compound & space group & functional & result \\
\hline
MoRh2Cu & I4/mmm & MACE-MPA-0 (machine-learned potential) & unit cell volume (Z = 2) 111.0 Å³ \\
Ho$_{4}$InRh & F$\bar{4}$3m, no. 216 & r2SCAN meta-GGA & unit cell volume (96 atoms) 2478 Å³ \\
GaHgIr$_{2}$ & Pm$\bar{3}$m, no. 221 & r2SCAN meta-GGA & unit cell volume (Z = 4) 249.8 Å³; volume per atom 15.61 Å³ \\
RbPbH2 & C2 & MACE-MPA-0 (machine-learned potential) & unit cell volume 474.0 Å³; number of formula units Z 4 \\
CrVO4-type InO$_{4}$P & Cmcm, no. 63 & r2SCAN+rVV10 & unit cell volume 287.3 Å³; number of formula units Z 4 \\
Cd$_{2}$S$_{2}$SeTeZn$_{2}$ & Amm2, no. 38 & Stillinger-Weber (force field) & unit cell volume 401.8 Å³; number of formula units Z 2 \\
Be$_{2}$Te$_{5}$Zn$_{3}$ & R3m, no. 160 & PET-MAD-S 1.6+D3(BJ) (machine-learned potential) & unit cell volume (hexagonal axes) 770.6 Å³; number of atoms in the cell 30; volume per atom 25.69 Å³ \\
Nb$_{11}$Ta & Immm, no. 71 & r2SCAN meta-GGA & unit cell volume 431.8 Å³; number of formula units Z 2 \\
BaGe$_{3}$Te$_{4}$ & Pm, no. 6 & rVV10 & unit cell volume (Z = 1) 265.2 Å³ \\
Al$_{2}$Li$_{6}$O$_{8}$Ti & P$\bar{1}$, no. 2 & r2SCAN meta-GGA & unit cell volume (Z = 2) 347.1 Å³ \\
AlIn$_{2}$Mn$_{3}$ & P2/m, no. 10 & r2SCAN meta-GGA & unit cell volume (6 atoms) 101.6 Å³; volume per atom 16.93 Å³ \\
F$_{6}$SnSr$_{2}$ & C2/m, no. 12 & r2SCAN+rVV10 & unit cell volume 591.5 Å³; number of formula units Z 4; volume per atom 16.43 Å³ \\
Mn2AlSb & P21 & MACE-MPA-0 (machine-learned potential) & unit cell volume (8 atoms) 121.5 Å³; volume per atom 15.19 Å³ \\
Mo2SnN & P63/mmc & MACE-MPA-0 (machine-learned potential) & unit cell volume (8 atoms) 122.9 Å³; volume per atom 15.36 Å³ \\
SC16 GaAs & Pa-3 & DFT (PBEsol) & unit cell volume 332.7 Å³; number of atoms in the cell 16 \\
BaF$_{5}$PbTl & Ama2, no. 40 & r2SCAN meta-GGA & unit cell volume (32 atoms) 673.3 Å³ \\
Mo$_{5}$Ti & P$\bar{3}$m1, no. 164 & EAM (force field) & unit cell volume 95.51 Å³; number of atoms in the cell 6; volume per atom 15.92 Å³ \\
2H-CuScO2 & P63/mmc & rigid-ion Morse (force field) & unit cell volume 101.8 Å³; number of atoms in the cell 8 \\
BaGa$_{4}$Se$_{7}$ & Pmn2$_{1}$, no. 31 & r2SCAN+rVV10 & unit cell volume 622.6 Å³; number of formula units Z 2 \\
AgBaGa$_{6}$ & P4/mmm, no. 123 & HSE06 hybrid DFT & unit cell volume 171.0 Å³; number of formula units Z 1 \\
AgP$_{2}$SbSe$_{6}$ & C2, no. 5 & PBE+D3(BJ) & unit cell volume 499.9 Å³; number of formula units Z 2 \\
O$_{6}$Pb$_{2}$RuSn & P4/mmm, no. 123 & DFT (PBE) & unit cell volume 133.7 Å³; number of formula units Z 1 \\
Nb$_{4}$PbTa$_{4}$ & Imm2, no. 44 & DFT (PBEsol) & unit cell volume 329.3 Å³; number of formula units Z 2; volume per atom 18.30 Å³ \\
CuPdScY & F$\bar{4}$3m, no. 216 & DFT (PBEsol) & unit cell volume (16 atoms) 300.9 Å³ \\
La$_{3}$Ni$_{4}$O$_{10}$Y & Pm, no. 6 & HSE06 hybrid DFT & unit cell volume (Z = 1) 228.1 Å³ \\
Mg2YAg & F-43m & HSE06 hybrid DFT & unit cell volume (16 atoms) 360.2 Å³ \\
Ag$_{2}$HgSSe$_{3}$Sn & Cm, no. 8 & PET-OMAD-S+D3(BJ) (machine-learned potential) & unit cell volume 404.9 Å³; number of atoms in the cell 16 \\
CaCu$_{2}$P$_{2}$ & P4/nmm, no. 129 & MACE-MPA-0 (machine-learned potential) & unit cell volume (Z = 2) 161.3 Å³; volume per atom 16.13 Å³ \\
half-Heusler BiErNi & F$\bar{4}$3m, no. 216 & r2SCAN meta-GGA & unit cell volume (Z = 4) 264.4 Å³ \\
SbPS3 & Pmn21 & rev-vdW-DF2 & unit cell volume 452.6 Å³; number of atoms in the cell 20 \\
ThMn3Ga2 & P6/mmm & r2SCAN meta-GGA & unit cell volume (6 atoms) 109.0 Å³ \\
CsTe$_{3}$TmZn & Cmcm, no. 63 & PBE+D3 & unit cell volume 827.5 Å³; number of formula units Z 4; volume per atom 34.48 Å³ \\